Calculated properties

1. YFe4As2 (No. 136): DFT (r2SCAN) ΔE_hull 106 meV atom⁻¹, crystal binding energy relative to isolated atoms 4.52 eV per atom, total DOS at the Fermi energy 0.43 per eV per atom, bare electronic specific heat coefficient γ 7.14 mJ/(mol K²), ρ_calc 7.20 g/cm³
2. glassy Si23Sb5Te10S62 (at.%): r²SCAN+rVV10 (remark: a learned potential made the glass) vibrational contribution to the entropy at room temperature 3.66 k_B per atom, phonon zero-point energy 47.9 meV atom⁻¹